BiFe2SnO6 (P1) by r2SCAN+U → magnetic moment per atom 0.1 μ_B/atom
BiSnGeO5 (P1, no. 1) by r2SCAN+rVV10 → calculated E_gap 0.8 eV
Sr4La4Al6WSiO24 (R3) by HSE06 → calculated E_gap 3.8 eV
RhPtAs (F-43m, no. 216) by r²SCAN → Pt–As nearest-neighbor distance 2.50 Å, Rh–As nearest-neighbor distance 2.50 Å
Zr2NbRu5B2 (P4/mbm, no. 127) by r²SCAN → principal component of the electric field gradient at the zirconium site 4.43 ×10²¹ V/m², (Vxx − Vyy)/Vzz at the Zr site 0.47, abs(CQ) for Zr 18.8 MHz, maximum zirconium nuclear quadrupole resonance (NQR) frequency 5.43 MHz, principal component of the electric field gradient at the niobium site -0.96 ×10²¹ V/m², (Vxx − Vyy)/Vzz at the Nb site 0.00
K6B2As3P (P1, no. 1) by PBEsol → ΔEf -0.3 eV/atom
CsBrF2 (R-3m), on the lattice of CsClF2 by HSE06 (remark: doubtful: it relaxed to a cell whose proportions differ from the given one's by over 8%) → calculated E_gap 5.0 eV
Ca2Pd6SiP (Pmmn, no. 59) by r²SCAN → resistivity–mean free path product along the worst axis 32.0 ×10⁻¹⁶ Ω m²
ZnScN (I4/mmm, no. 139) by r²SCAN → ρ_calc 5.02 g/cm^3, ΔE vs. competing phases 287 meV atom⁻¹, cohesive energy per atom 4.60 eV/atom, density of states at the Fermi level 0.13 per eV per atom
Nb2VAu2 (I4/mmm, no. 139) by HSE06 → calculated E_gap 0.0 eV
CuCl (100) covered by GaP (100), coincidence cell 2 by r2SCAN+rVV10 (remark: not checked against measurements) → valence band offset (GaP relative to CuCl) -1.02 eV, conduction band offset (GaP relative to CuCl) -0.13 eV
HgCN2 (P21/c, no. 14), +2.4% uniaxial strain along [001] by HSE06 → calculated Eg^dir 3.472 eV
ScMnNiP2 (I-4m2, no. 119) by r2SCAN+SOC → mL(Ni) with spins along the c direction 0.011 μ_B, Ni orbital moment for magnetization along the a axis 0.003 μ_B
Sc2SSe2 (Immm, no. 71), at 3 GPa by HSE12 → calculated Eg^dir 2.065 eV
BeCd3Se2Te2 (Pmm2, no. 25), on the lattice of BeHg3Se2Te2 by revM11 → calculated Eg^dir 5.736 eV, median ħω of optical transitions 10.06 eV
ThAgSn2 (116) (I4/mmm, no. 139) by r²SCAN → surface energy σ 1.0 J/m²
NiAs-type ScTe by r²SCAN → ρa(300 K) 61 micro-ohm cm, c-axis resistivity at 300 K 28 micro-ohm cm
AlCr2S4 (Fd-3m) by r²SCAN → aluminum 3p occupation number per atom 1.6, chromium 3d occupation number per atom 4.7, centre of gravity of the occupied Cr 3d states with respect to the Fermi energy -3.30 eV, sulfur 3p occupation number per atom 4.8, centre of gravity of the occupied S 3p states with respect to the Fermi energy -4.78 eV
Nb2Mo2CN3 (P3m1), -1.2% uniaxial strain along [0001] by r²SCAN → near-Fermi-level density of states (DOS, window half-width ≈ 0.2 eV) 0.387 states/eV per atom, strain energy 2.839 meV atom⁻¹, uniaxial stress (+ tensile, − compressive) -6.858 GPa
quaternary Heusler MnRhCoSn (F-43m), (110) surface, 8.6 Å film by PBEsol → near-Fermi-level density of states (DOS, window half-width ≈ 0.2 eV) 0.663 states/eV per atom, spin polarization around the Fermi energy 8.92 %, maximum spin magnetic moment on a single atom 3.741 μ_B
Y3Cu4Al7 (C2/m) by r²SCAN → calculated E_gap 0.0 eV
Sc3Au5 (P4/mmm, no. 123) by r²SCAN → reflectivity at 450 nm 44 %, reflectivity at 550 nm 48 %, reflectivity at 633 nm 43 %, reflectivity at 650 nm 43 %
BaPdAl2 (Cmcm, no. 63) by r²SCAN → real dielectric function ε1(633 nm) -2.5, imaginary part of the dielectric function at 633 nm 9.0
Zn5S2Se2Te (R3m, no. 160), +3% biaxial strain in the (10-10) plane, other dimensions held by Stillinger-Weber (force field) → strain energy 24.71 meV atom⁻¹, mean in-plane normal stress in the tension-positive convention 5.378 GPa
RuRh2Pd (R-3m, no. 166) by r²SCAN → absorptive part of the interband relative permittivity at 0.5 eV 174, absorptive part of the interband relative permittivity at 0.75 eV 134, absorptive part of the interband relative permittivity at 1 eV 112, absorptive part of the interband relative permittivity at 1.25 eV 70, absorptive part of the interband relative permittivity at 1.5 eV 48, absorptive part of the interband relative permittivity at 2 eV 29
La8CoSn2 (C2/m, no. 12) by r²SCAN → d(log moment)/d(log volume) 10.6, hydrostatic bulk modulus 41.7 GPa
KNa3Au2As2 (Pm, no. 6) by r²SCAN → hole effective mass along b 0.48 m₀, mh* (5° from c) 1.1 m₀, m* of holes at 5° from the normal to (100) 2.1 m₀
Ni5Zn2Al (114) (I4/mmm, no. 139), top layer Ni5Zn2Al, then Ni5Zn2Al by r²SCAN → surface energy σ 1.9 J/m²
RbLiHgF6 (P312, no. 149) by r²SCAN → mean atoms-in-molecules (AIM) charge on Rb 0.94 e, mean atoms-in-molecules (AIM) charge on Li 0.92 e, mean atoms-in-molecules (AIM) charge on Hg 1.80 e, mean atoms-in-molecules (AIM) charge on F -0.61 e
Sc2Ni15Cu2 (R-3m, no. 166) by r²SCAN → ΔEf -0.1 eV/atom
RbCo2As2 (I4/mmm, no. 139) by r²SCAN → plasma frequency 3.09 eV, √⟨v_F²⟩ 4.58 ×10⁵ m/s, resistivity–mean free path product (ρλ) 24.3 ×10⁻¹⁶ Ω m², smallest principal plasma frequency 1.30 eV, plasma frequency along the direction where it is highest 3.66 eV, figure of merit ρλ along the optimal transport axis 17.2 ×10⁻¹⁶ Ω m²
ZnRhF5 (C2/c, no. 15), H_i center, in the growth that favours it most by r2SCAN with HSE06 band edges → ΔHf (EF = E_VBM + Eg/2) 0.65 eV